Computed values

r²SCAN run on CdCu2SSe3Si [Cm, monoclinic] finished: phonon thermal conductivity κph in the direction where it is highest, from the Boltzmann equation with r2SCAN at 300 K = 3.51 W/m-K
PBEsol+DMFT at 600 K, paramagnetic run on O9TiV3 [Cc, monoclinic] finished: largest DMFT instantaneous local moment m_inst along the spin quantisation axis = 1.58 μ_B, max. long-lived local moment mz (DMFT, PM phase) = 0.81 μ_B, DMFT band gap in the paramagnetic phase = 0.22 eV
r²SCAN+rVV10 run on Br2CeGePr [P3m1, trigonal] finished: average Ce Bader charge = 1.65 e, average Pr Bader charge = 1.70 e, average Ge Bader charge = -1.87 e, average Br Bader charge = -0.74 e
r²SCAN+rVV10 run on AmO8Tc2 [P-3m1, trigonal] finished: interband contribution to ε2 at 3 eV = 1.3, interband contribution to ε2 at 5 eV = 3.6
r²SCAN run on (311) AuInZr surface [F-43m, cubic], outermost layer In, subsurface Zr, from the bulk band edges finished: E_vac − E_CBM = 3.81 eV
r²SCAN+rVV10 run on RbCmCl4 [P-1, triclinic] finished: convex hull distance ΔE_hull = 22 meV/atom, cohesive energy (E_coh) = 4.24 eV/atom, D_calc = 4.54 g/cm³, net magnetisation = 0.00 μB per formula unit, formation energy with SOC = -2.523 eV/atom
r²SCAN+rVV10 run on Cl4MgSr [I41/a, tetragonal] finished: convex hull distance ΔE_hull = 32 meV/atom, cohesive energy (E_coh) = 4.05 eV/atom, D_calc = 2.74 g/cm³
r²SCAN+U run on TiGeMoO6 [P-31c] finished: mean force-constant self-term for Ti = 308 N/m, mean force-constant self-term for Ge = 391 N/m, mean force-constant self-term for Mo = 373 N/m, mean force-constant self-term for O = 221 N/m
r²SCAN+SOC run on NbBO4 [I41/amd], electrons finished: thermopower S with 1e+18 carriers/cm³ at 300 K = -753 μV K⁻¹, thermopower S with 1e+19 carriers/cm³ at 300 K = -555 μV K⁻¹, thermopower S with 1e+20 carriers/cm³ at 300 K = -357 μV K⁻¹, thermopower S with 1e+21 carriers/cm³ at 300 K = -166 μV K⁻¹
r²SCAN run on AlB2Rh5Zr2 [P4/mbm, tetragonal] finished: mean interband ε″ (800–2500 nm) = 25
r²SCAN run on Ba2In2Zn15 [R-3m, rhombohedral] finished: dNN(Zn–Zn) = 2.67 Å, dNN(In–In) = 2.82 Å, first-neighbor distance r(Ba–In) = 3.26 Å
r²SCAN run on Sc4Zr2Cr2ON [I4/mmm] finished: calculated energy gap = 0.00 eV
r²SCAN run on AgCl4LiNa2 [Imma, orthorhombic] finished: average Bader volume per Na atom = 9.0 Å³, average Bader volume per Li atom = 4.0 Å³, average Bader volume per Ag atom = 19.2 Å³, average Bader volume per Cl atom = 31.2 Å³
r²SCAN with HSE06 band edges run on Ni3Ca on amorphous ZrO2 (remark: a learned potential made the glass; doubtful) finished: EF − Ev at the interface = 4.27 eV
r²SCAN run on (11-20) Al2C2Hf3V surface [P3m1, trigonal], film 7.9 angstroms in thickness (remark: doubtful) finished: density of states N(E) averaged over approximately EF ± 0.2 eV = 0.463 states/eV per atom, spin polarization near the Fermi level = 2.43 %, largest local magnetic moment (spin contribution) = 1.329 μ_B
r²SCAN run on MgRhY [Pnma, orthorhombic] finished: free-carrier plasma frequency = 3.76 eV, Fermi-surface rms average of vF = 4.74 ×10⁵ m/s, interconnect figure of merit ρλ = 17.9 ×10⁻¹⁶ Ω m², smallest intraband plasma frequency = 3.40 eV, highest plasma frequency ωp in any direction = 4.12 eV, ρλ product along the best axis = 14.2 ×10⁻¹⁶ Ω m²
r²SCAN run on CoIrZr [Imma, orthorhombic] finished: magnetization M = 0.59 Bohr magnetons per atom
evGW0@r²SCAN run on ZrTeSe4 [C2/m], -3% biaxial strain in the (100) plane finished: calculated energy gap = 0.87 eV
r²SCAN run on AlCu4Y [Cmmm, orthorhombic] finished: principal EFG component Vzz at the Y site = 4.79 ×10²¹ V/m², Y-site field-gradient asymmetry parameter = 0.21, principal EFG component Vzz at the Al site = 0.86 ×10²¹ V/m², Al-site field-gradient asymmetry parameter = 0.11, Al quadrupolar coupling constant CQ (absolute value) = 3.05 MHz, position of the highest-frequency peak in the aluminum NQR spectrum = 0.912 MHz
r²SCAN with HSE06 band edges run on C-type La2O3, Zr_{La}, Wyckoff position 8a (0, 0, 0) finished: zero-phonon line energy E_ZPL for capture of a hole by the defect with charge 0 = 4.37 eV, relaxation energy for hole capture in charge state 0 = 0.83 eV, mean phonon energy Eph for capture of a hole by the 0 charge state = 47 meV, Huang–Rhys factor S (lower bound, hole capture, q = 0) = 17.8, Eem (radiative h⁺ capture, initial charge 0) = 3.54 eV
r²SCAN run on Ga2Mg2Rh3 [C2/m, monoclinic] finished: average volume per atom = 15.4 A^3/atom
r²SCAN run on RuBe2 [P63/mmc] finished: free-carrier plasma frequency = 4.07 eV, Fermi-surface rms average of vF = 3.16 ×10⁵ m/s, interconnect figure of merit ρλ = 10.4 ×10⁻¹⁶ Ω m², smallest intraband plasma frequency = 3.95 eV, highest plasma frequency ωp in any direction = 4.14 eV, ρλ product along the best axis = 10.3 ×10⁻¹⁶ Ω m²
r²SCAN run on Ge7Ir3Sr [R-3c, rhombohedral] finished: interband contribution to ε2 at 0.5 eV = 30, interband contribution to ε2 at 0.75 eV = 20, interband contribution to ε2 at 1 eV = 13, interband contribution to ε2 at 1.25 eV = 21, interband contribution to ε2 at 1.5 eV = 21, interband contribution to ε2 at 2 eV = 20
HSE06 run on PRuSb [Pmn21, orthorhombic], Vac_{Ru}[0], supercell size: 24 atoms, reference: pure elements (remark: doubtful: it includes the strain energy of another functional's geometry) finished: E_f = 4.30 eV